DFT results

compound	symmetry	method	cell volume (Z = 1) [Å³]
MoTiC	P3m1	PBE	37.95